According to r2SCAN+rVV10, amorphous Si0.395C0.605:H (14 at.% H, density 2.204 g/cm³) (remark: a learned potential made the glass) has a Young's modulus of 166 GPa, an avg. bond length of 1.847 angstrom, an E_form of 0.287 eV/atom and a hydrostatic pressure of -3.5 GPa. According to r2SCAN+rVV10, SiH glass (atomic ratio Si:H = 77:23, ρ = 2.068 g/cm³) (remark: a learned potential made the glass) has a Young's modulus of 80.897 GPa, an average coordination number of 3.977, an avg. bond length of 2.344 angstrom, an E_form of 0.214 eV/atom and a hydrostatic pressure of 1.159 GPa. According to r2SCAN+rVV10, BNH glass (atomic ratio B:N:H = 62:24:14, ρ = 2.915 g/cm³) (remark: a learned potential made the glass) has a Young's modulus of 525.997 GPa, an average coordination number of 4.859, an avg. bond length of 1.648 angstrom, an E_form of -0.201 eV/atom and a hydrostatic pressure of 27.388 GPa. At the r2SCAN+rVV10 level, amorphous C94Si6 at 2.168 g/cm³ (remark: a learned potential made the glass) shows a Young's modulus of 228.318 GPa, an average coordination number of 3.125, an avg. bond length of 1.508 angstrom, an E_form of 0.612 eV/atom and a hydrostatic pressure of -3.460 GPa.